Simulation summary

* SrZnIn2Sn in I4mm, #107: PBEsol unit cell volume (Z = 2) 259.0 Å³, volume per atom 25.90 Å³
* Mg2Zn in P-62m, #189: r2SCAN conventional cell volume 171.5 Å³, number of formula units Z 3, volume per atom 19.06 Å³
* hexagonal GaS: PBE+D4 unit cell volume 170.0 Å³, number of formula units Z 4
* Y2Rh2Au in Cmmm, #65: r2SCAN cell volume (Z = 2) 208.5 Å³
* IrAg2Co3 in P2/m, #10: r2SCAN unit cell volume (Z = 1) 83.34 Å³
* NaMg2InSe2S2 in Fmm2, #42: r2SCAN volume of the unit cell 841.9 Å³, number of formula units Z 4
* LaCuSnS3 in P2_1/m, #11: vdW-DF-cx volume of the unit cell (Z = 2) 272.2 Å³, volume per atom 22.68 Å³
* Cs2GeSe3 in C2/m, #12: r2SCAN cell volume V 931.1 Å³, number of atoms in the cell 24